trigonal RbCr(SO4)2 in #147, T = 300 K / r2SCAN+U / median group speed of heat-conducting phonon modes: 2.8 km s⁻¹
MgZnIn4O8 in F-43m, -1.5% uniaxial strain along [111] / r²SCAN / frequency of the lowest Γ-point optical mode (negative values denote imaginary frequencies): 80.77 1/cm / direction-averaged lattice contribution to the thermal conductivity at 300 K: 18.79 W/m-K / κL (⊥ c, 300 K): 18.81 W/m-K / lattice thermal conductivity κL along c at 300 K: 18.75 W/m-K / average lattice thermal conductivity of the isotopically pure crystal at 300 K: 18.90 W/m-K
triclinic C5H8N2O in #2 / r2SCAN+rVV10 shifted to the HSE06 gap / long-wavelength index of refraction: 1.62 / ε∞: 2.62 / n(589 nm): 1.64 / double refraction at long wavelengths: 0.249 / birefringence Δn at 589 nm: 0.264 / V-number: 54
Zr0.524Ti1.476Cu in #139, disordered solid solution / r²SCAN / alloy formation energy relative to the end members: 27.7 meV/atom / regular solution parameter Ω: 0.215 eV per shared site / D_calc: 6.18 g/cc / relative volume deviation from Vegard's law: 0.4 %
calcite-type AlBO3 in #167, neutral vacant Al site (Va(Al)) / r²SCAN / change in net magnetic moment per vacancy: 3 Bohr magnetons
rhombohedral Ba3LaBiS6 in #167 / r2SCAN+rVV10 shifted to the HSE06 gap / absorption threshold for vertical transitions at α = 1 μm⁻¹: 3.11 eV / calculated energy difference ΔE (absorption onset minus band gap): 0.30 eV / absorption threshold for vertical transitions at α = 10 μm⁻¹: 3.67 eV / absorption coefficient at 589 nm from direct transitions: 0.00 per μm / ideal solar cell efficiency for a 0.5 μm thick absorber with direct absorption only: 3.3 %
orthorhombic HfFe2Sn3 in #65 / PET-OMat-S (machine-learned potential) / cell volume per atom: 20.1 Å³ per atom
triclinic AgIrO4 in #2 / r²SCAN / C44: 47.6 GPa / C55: 24.4 GPa / C66: 59.8 GPa / C14: 2.0 GPa / C15: -16.0 GPa / C16: -13.9 GPa
monoclinic As2TeSeBr2 in #6 / TASK / average electron effective mass: 0.65 m0
monoclinic FeTh2Se5 in #15 / r²SCAN / iron phonon band centre: 122 1/cm / thorium phonon band centre: 89 1/cm / selenium phonon band centre: 139 1/cm
Sr2MgPt2Sn3 in Cm / r²SCAN / Sr 4d PDOS at EF (states/eV/Sr atom): 0.41 / Pt 5d PDOS at EF (states/eV/Pt atom): 0.17 / Sn 5s PDOS at EF (states/eV/Sn atom): 0.039 / Sn 5p PDOS at EF (states/eV/Sn atom): 0.38
tetragonal Cs3AlF6 in #139 / HSE06+BSE / ground-state direct-exciton binding energy: 1.104 eV / reflectivity at 589 nm: 4.717 % / n(589 nm): 1.555
amorphous Si–Se (29 at.% Si and 71 at.% Se) / r2SCAN with HSE06's shift (remark: a learned potential made the glass) / n at 1550 nm: 2.145
monoclinic Cd6Hg12Zn3Te19I2 in #8, near configuration / PBEsol+D3 (remark: doubtful: it includes the strain energy of another functional's geometry) / pair interaction energy E_int (negative values indicate attraction): 0.521 eV
(112) tetragonal ScMgAl2 surface in #131 / r2SCAN+rVV10 / surface energy per unit area: 1.49 J/m2
orthorhombic NaCuZrS3 in #63, H interstitial (H(i)), at the defect's most favorable μ limit / r2SCAN with HSE06 band edges / defect formation energy ΔHD,q (q = +1, EF = EV): 0.66 eV / defect formation energy ΔHD,q (q = -1, EF = EV): 3.16 eV
rhombohedral BaZr(BO3)2 in #148, N substitutional on O (N(O)) / r2SCAN with HSE06 band edges / zero-phonon line for electron capture in charge state 0: 3.60 eV / reorganisation energy λ for electron capture by a centre of charge 0: 1.41 eV / ⟨ħω⟩ (e⁻ capture, initial q = 0): 76 meV / lower-bound Huang-Rhys factor for capture of an electron by the defect with charge 0: 18.4 / classical CC-diagram barrier to nonradiative electron trapping by a defect of charge 0: 0.85 eV / PL band maximum ħω_max for radiative capture of a CBM electron in charge state 0: 2.19 eV
tetragonal Ni2AlSi in #123 / r²SCAN / electronic DOS at the Fermi energy: 0.23 per eV per atom
TaWB2 in I41md / r²SCAN / magnetic moment per atom: 0.00 μB per atom
monoclinic CsTaI6 in #12 / PET-OMat-S (machine-learned potential) (remark: without LO-TO splitting) / highest-frequency Γ mode without LO–TO splitting: 157 1/cm
amorphous aluminum boron oxide (Al0.61B0.39O1.5) / r2SCAN+rVV10 (remark: a learned potential made the glass) / optical dielectric constant: 2.53 / static dielectric constant ε0: 6.67
monoclinic Fe2GeI8 in #12 / r2SCAN+U+rVV10 / cell volume per atom: 39.0 Å³ per atom
tetragonal LiBaAgAs2 in #119 / r²SCAN / reflectance (λ = 450 nm): 34 % / reflectance (λ = 550 nm): 42 % / reflectance (λ = 633 nm): 40 % / reflectance (λ = 650 nm): 40 %
cubic K2FePuO6 in #225 / r2SCAN+U / effective DOS Nv (T = 300 K): 6.4e+20 per cm³ / splitting between the top valence band and the next same-spin band: 0.00 eV / splitting between the highest spin-up and highest spin-down valence states: 0.11 eV
MnSe(100) (Fm-3m) covered by ZnSe(100) (F-43m) / r2SCAN+rVV10 / interface separation energy: 0.86 J/m2 / minimum distance across the interface d_min: 2.68 angstrom / interfacial dipole: 0.30 eV
tetragonal Cu2ZnMnTe4 in #121 / r2SCAN+rVV10 / 5s-projected electron count per Te site in the occupied bands: 1.8 / occupied Te 5s band center relative to the Fermi level: -11.11 eV / 5p-projected electron count per Te site in the occupied bands: 4.8 / occupied Te 5p band center relative to the Fermi level: -2.56 eV
La12V6Sn in R-3 / r²SCAN / D_calc: 6.03 g/cc / cohesive energy of the solid: 4.01 eV/atom / N(EF): 0.58 per eV per atom
monoclinic I2Br in #5, +3% strain along the [010] axis, no transverse cell relaxation / HSE06+D3 (remark: doubtful: it relaxed to a cell whose proportions differ from the given one's by over 8%) / calculated minimum direct band gap: 2.567 eV / energy relative to the unstrained structure: 0.387 meV/atom / σ_uniaxial (tensile > 0): 0.140 GPa
orthorhombic CsNa2Bi in #59, -1.5% uniaxial strain parallel to [010] / MACE-MPA-0 (machine-learned potential) / frequency of the lowest Γ-point optical mode (negative values denote imaginary frequencies): 37.32 1/cm
tetragonal ordered PbZr0.5Ti0.5O3 in #99 / r2SCAN + SOC / valence-band spin splitting: 1 meV / valence-band spin-splitting coefficient α: 0.07 eV Å / conduction-band spin splitting Δc: 18 meV / spin-splitting coefficient α for conduction electrons: 0.41 eV Å
rhombohedral PdBrF in #166 / r2SCAN+rVV10 shifted to the HSE06 gap / calculated energy difference ΔE (absorption onset minus band gap): 0.41 eV / absorption threshold for vertical transitions at α = 10 μm⁻¹: 3.01 eV / absorption coefficient at 589 nm from direct transitions: 0.00 per μm / ideal solar cell efficiency for a 0.5 μm thick absorber with direct absorption only: 10.2 %
trigonal K4Hf5O12 in #164 / AMSET (on r2SCAN's bands) / photodiode electron mobility μn: 11.4 cm² V⁻¹ s⁻¹ / photodiode hole mobility μh: 5.1 cm² V⁻¹ s⁻¹